DFT results

1. (010) brownmillerite-type Ca2GaMnO5 surface [Ima2, orthorhombic]: r²SCAN surface energy per unit area 1.20 J/m2
2. (100) Bi2F10K2Tl surface [P2_1/c, monoclinic]: r²SCAN (remark: may be polar) surface energy per unit area 1.22 J/m2